DFT results

| crystal | space group | theory | remark | result |
|---|---|---|---|---|
| BaFeIO6 | P312 | PET-OMat-S+D3(BJ) (machine-learned potential) | not the ground state | elastic constant C44 36.00 GPa; Poisson's ratio (Hill average) 0.307; longitudinal speed of sound in a polycrystal 5.230 km/s; transverse speed of sound in a polycrystal 2.759 km/s; elastic Debye temperature 369.4 K |
| SnPb4SeTe4 | I4/mmm | PET-MAD-S 1.6 (machine-learned potential) | - | elastic constant C44 10.50 GPa; Poisson's ratio (Hill average) 0.278; longitudinal speed of sound in a polycrystal 2.991 km/s; transverse speed of sound in a polycrystal 1.658 km/s; elastic Debye temperature 170.2 K |
| CoFe2NiPd2 | P4mm | MACE-MPA-0 (machine-learned potential) | - | elastic constant C44 109.5 GPa; Poisson's ratio (Hill average) 0.304; longitudinal speed of sound in a polycrystal 5.458 km/s; transverse speed of sound in a polycrystal 2.898 km/s; elastic Debye temperature 409.4 K |
| CCuLa2Pt | P4/mmm | SevenNet-0 (machine-learned potential) | - | elastic constant C44 2.75 GPa; Poisson's ratio (Hill average) 0.400; longitudinal speed of sound in a polycrystal 3.292 km/s; transverse speed of sound in a polycrystal 1.343 km/s; elastic Debye temperature 159.9 K |
| CaP2PdRh | I-4m2 | PET-OMat-S (machine-learned potential) | - | elastic constant C44 58.70 GPa; Poisson's ratio (Hill average) 0.353; longitudinal speed of sound in a polycrystal 5.290 km/s; transverse speed of sound in a polycrystal 2.518 km/s; elastic Debye temperature 332.1 K |
| AlCuGaNi | F-43m | HSE06 hybrid DFT | - | elastic constant C44 99.81 GPa; Poisson's ratio (Hill average) 0.342 |
| TiSn2O6 | P-31m | rigid-ion Morse (force field) | - | elastic constant C44 122.6 GPa; Poisson's ratio (Hill average) 0.270; longitudinal speed of sound in a polycrystal 7.549 km/s; transverse speed of sound in a polycrystal 4.235 km/s; elastic Debye temperature 625.1 K |
| AgAlCd2Se4 | I-42m | PET-OMAD-S (machine-learned potential) | - | elastic constant C44 23.42 GPa; Poisson's ratio (Hill average) 0.358; longitudinal speed of sound in a polycrystal 3.773 km/s; transverse speed of sound in a polycrystal 1.772 km/s; elastic Debye temperature 200.3 K |